Within DFT-r2SCAN, W2FeNi6 [C2/m] is found to have a tungsten electric field gradient (V<sub>zz</sub>) of -3.38 ×10²¹ V/m², an EFG asymmetry (W) of 0.13, an iron electric field gradient (V<sub>zz</sub>) of 0.13 ×10²¹ V/m² and an EFG asymmetry (Fe) of 0.37.

Within r²SCAN+U+rVV10, KUVCl<sub>6</sub> [No. 163] is found to have a potassium electric field gradient (V<sub>zz</sub>) of -0.27 ×10²¹ V/m², an EFG asymmetry (K) of 0.00, a magnitude of C<sub>Q</sub>(K) of 0.389 MHz, a maximum potassium nuclear quadrupole resonance (NQR) frequency of 0.194 MHz, a vanadium electric field gradient (V<sub>zz</sub>) of -0.25 ×10²¹ V/m² and an EFG asymmetry (V) of 0.00.